Q: What does r2SCAN+rVV10 give for Cd$_3$AsCl$_3$ [Pnma, No. 62]?
A: The unit cell volume (28 atoms) is 748.2 Å³ and the volume per atom is 26.72 Å³.

Task: estimate the DFT (r2SCAN) result for YbGa [Pm-3m].
Answer: unit-cell volume 45.16 Å³ and number of atoms in the cell 2

Task: estimate the rVV10 result for PTe [C2/m] (remark: doubtful: the cell's symmetry or starting geometry may have kept it from a lower structure).
Answer: unit-cell volume (Z = 12) 608.4 Å³ and volume per atom 25.35 Å³

Q: What does MS1 give for the Mo-Co compound Mo$_3$Co [Pm$\bar{3}$n, No. 223]?
A: The conventional cell volume (8 atoms) is 115.4 Å³.

Task: estimate the DFT (PBEsol) result for TiHfSiGe [Pmmm, No. 47].
Answer: cell volume V 65.99 Å³ and number of formula units Z 1

Task: estimate the DFT (r2SCAN) result for ScZr$_3$N$_4$ (scandium zirconium nitride) [Pm$\bar{3}$m, No. 221].
Answer: unit cell volume (Z = 1) 94.96 Å³

Task: estimate the r2SCAN+D3(BJ) result for CdI2-type SnSe$_2$.
Answer: volume of the conventional unit cell 78.88 Å³ and number of formula units Z 1

Task: estimate the DFT (PBEsol) result for HfY$_2$SiO$_7$ [Cm, No. 8].
Answer: unit cell volume (Z = 2) 315.9 Å³ and volume per atom 14.36 Å³

Task: estimate the PBEsol+U result for CaCdZnS$_3$ (calcium cadmium zinc sulfide) [Cm, No. 8].
Answer: unit cell volume 293.5 Å³ and number of formula units Z 2

Q: What does r2SCAN+rVV10 give for Sr2CuN2 [I4/mmm]?
A: The unit cell volume is 180.4 Å³ and the number of formula units Z is 2.

Task: estimate the r2SCAN+rVV10 result for ZrBr4 [Cmmm].
Answer: volume of the unit cell (10 atoms) 314.2 Å³

Q: What does DFT (r2SCAN) give for CuPdRhS$_4$ (copper palladium rhodium sulfide) [Imma, No. 74]?
A: The volume of the conventional unit cell is 481.6 Å³, the number of formula units Z is 4 and the volume per atom is 17.20 Å³.

Task: estimate the DFT (r2SCAN) result for ZnBe$_2$Cd$_2$Mg$_3$S$_8$ [P2, No. 3].
Answer: unit cell volume (16 atoms) 328.5 Å³

Task: estimate the DFT (PBE) result for Ir2NiSi6 [I4/mmm].
Answer: unit-cell volume 267.6 Å³, number of atoms in the cell 18 and volume per atom 14.86 Å³

Task: estimate the DFT (LDA) result for HfTi3O8 [C222].
Answer: cell volume V (24 atoms) 280.5 Å³ and volume per atom 11.69 Å³

Q: What does r2SCAN+rVV10 give for HgCdBr$_4$ (mercury cadmium bromide) [P$\bar{4}$m2, No. 115]?
A: The cell volume is 194.8 Å³, the number of atoms in the cell is 6 and the volume per atom is 32.47 Å³.

Q: What does WC give for Zr$_5$HfC$_3$N$_3$ [Cm, No. 8]?
A: The cell volume is 295.2 Å³ and the number of atoms in the cell is 24.

Q: What does DFT (LDA) give for Co$_2$O$_3$ (cobalt oxide) [Ia$\bar{3}$, No. 206]?
A: The conventional cell volume (Z = 16) is 667.4 Å³.

Task: estimate the mBEEF result for Rb$_2$CsAsF$_6$ [R3, No. 146].
Answer: unit cell volume (hexagonal axes) 631.6 Å³ and number of formula units Z 3

Q: What does DFT (r2SCAN) give for the Pt-Cu-Al compound Pt$_2$CuAl [P4/mmm, No. 123]?
A: The unit cell volume is 55.00 Å³ and the number of formula units Z is 1.

Task: estimate the DFT (r2SCAN) result for the Sr-Pd-Ga compound Sr$_3$Pd$_3$Ga [C2/m, No. 12].
Answer: volume of the conventional unit cell (28 atoms) 717.1 Å³

Q: What does r2SCAN+rVV10 give for CrZr$_3$S$_8$ (chromium zirconium sulfide) [R$\bar{3}$m, No. 166]?
A: The volume of the unit cell (hexagonal axes) is 790.6 Å³ and the number of atoms in the cell is 36.

Task: estimate the r2SCAN+D4 result for BiTeO [I4/mmm, No. 139].
Answer: unit-cell volume (12 atoms) 282.0 Å³ and volume per atom 23.50 Å³

Task: estimate the r2SCAN+D4 result for W$_2$SeS$_3$ [P$\bar{6}$m2, No. 187].
Answer: volume of the conventional unit cell 226.1 Å³ and number of formula units Z 2

Task: estimate the DFT (r2SCAN) result for GaPTe$_2$ [R$\bar{3}$m, No. 166].
Answer: cell volume V (hexagonal axes) 293.3 Å³ and number of atoms in the cell 12

Task: estimate the DFT (PBEsol) result for TiV$_2$SnO (titanium vanadium tin oxide) [Cmcm, No. 63].
Answer: unit cell volume 276.7 Å³ and number of atoms in the cell 20

Task: estimate the DFT (r2SCAN) result for the Ca-Rh-Sn compound Ca$_3$RhSn [Fmmm, No. 69].
Answer: volume of the unit cell 1059 Å³, number of atoms in the cell 40 and volume per atom 26.48 Å³

Task: estimate the r2SCAN0 result for SrGaAlS$_4$ (strontium gallium aluminum sulfide) [P4/nbm, No. 125].
Answer: unit cell volume (14 atoms) 330.4 Å³

Q: What does DFT (PBEsol) give for Ba$_6$SSe$_3$Te$_2$ [C2/m, No. 12]?
A: The cell volume V is 885.4 Å³ and the number of formula units Z is 2.

Task: estimate the GAM result for NiCuP2 [P-3m1].
Answer: volume of the unit cell 53.08 Å³ and number of atoms in the cell 4

Q: What does DFT (PBEsol) give for Mg3TiIr4 [P4/mmm]?
A: The unit cell volume is 116.0 Å³, the number of atoms in the cell is 8 and the volume per atom is 14.50 Å³.

Task: estimate the MACE-MPA-0 (machine-learned potential) result for pyrochlore Lu2Zr2O7 [Fd-3m].
Answer: unit cell volume (Z = 8) 1143 Å³